{"formula": "TiNbC2", "sg": "R-3m", "case": "neutral C vacancy", "xc": "r2SCAN with the RPA's correction", "energy of a vacancy of the most electronegative element with the RPA's correction [eV]": 0.56}